Simulation summary

compound & space group & case & measured & theory & result \\
\hline
hexagonal CdS & - & - & thermal conductivity = 20 W/(m K) (300 K, approximate), thermal conductivity = 14 W/(m K) (greenockite, in the basal plane), thermal conductivity = 20 W/(m K) (along c, 300 K) & PBEsol & minimum optical phonon frequency ω_min at the Γ point (imaginary modes negative) 44.08 cm^-1; mean phonon thermal conductivity κ_ph at a temperature of 300 K 14.06 W m-1 K-1; lattice contribution to the thermal conductivity normal to the c axis at room temperature 13.85 W m-1 K-1; c-axis lattice thermal conductivity at room temperature 14.47 W m-1 K-1; average κ_L at room temperature (isotopically pure) 14.78 W m-1 K-1 \\
CoMn3Ni12 & P4/mmm & - & - & SevenNet-0 (machine-learned potential) & minimum optical phonon frequency ω_min at the Γ point (imaginary modes negative) 65.98 cm^-1 \\
NbO12Rb4Ta3 & Im-3m & - & - & SevenNet-0 (machine-learned potential) & minimum optical phonon frequency ω_min at the Γ point (imaginary modes negative) -177.4 cm^-1 \\
CaMgLaWO6 & Cm & - & - & PBEsol & minimum optical phonon frequency ω_min at the Γ point (imaginary modes negative) 80.99 cm^-1 \\
H3ISi & Cmc21 & at 4 GPa & - & MACE-MPA-0+D3(BJ) (machine-learned potential) & minimum optical phonon frequency ω_min at the Γ point (imaginary modes negative) 42.79 cm^-1 \\
CaCu2Si & P63/mmc & - & - & PBEsol & minimum optical phonon frequency ω_min at the Γ point (imaginary modes negative) 60.99 cm^-1; phonon contribution to the basal-plane electrical resistivity at room temperature 9.134 μΩ cm; e-ph resistivity at room temperature (I ∥ c) 33.10 μΩ cm; EPC constant λ 0.362; mean free path l_e of conduction electrons at room temperature 11.12 nm \\
La2HfZrGe2 & Immm & - & - & PBEsol & minimum optical phonon frequency ω_min at the Γ point (imaginary modes negative) 66.95 cm^-1 \\
CaZrPbO5 & P-1 & +1.2% uniaxial strain along [100] & - & r2SCAN & minimum optical phonon frequency ω_min at the Γ point (imaginary modes negative) 64.16 cm^-1; average high-frequency dielectric constant 4.766; orientationally averaged refractive index in the long-wavelength limit 2.183 \\